Simulation summary

Compound  Symmetry  Functional  Result
hexagonal Ta6FeGa2  #189  r2SCAN  number of electrons in occupied 4p states per Ga atom 2.5; Ga 4p-band center vs. E_F (occupied states) -3.06 eV
monoclinic Ca4Mg[B4O6(OH)6](CO3)2  #12  r²SCAN+rVV10  number of electrons in occupied 1s states per H atom 0.4; occupied H 1s band center relative to the valence band maximum -6.43 eV; number of electrons in occupied 2p states per B atom 1.0; occupied B 2p band center relative to the valence band maximum -5.32 eV; number of electrons in occupied 2p states per C atom 1.3; occupied C 2p band center relative to the valence band maximum -5.69 eV
Nb9Mn4Ge  I4/mcm  r2SCAN  number of electrons in occupied 4p states per Ge atom 2.9; Ge 4p-band center vs. E_F (occupied states) -3.81 eV
hexagonal Ti4InC2Sb  #187  r2SCAN  number of electrons in occupied 2p states per C atom 3.4; C 2p-band center vs. E_F (occupied states) -3.63 eV; number of electrons in occupied 5s states per Sb atom 1.6; Sb 5s-band center vs. E_F (occupied states) -10.28 eV; number of electrons in occupied 5p states per Sb atom 3.5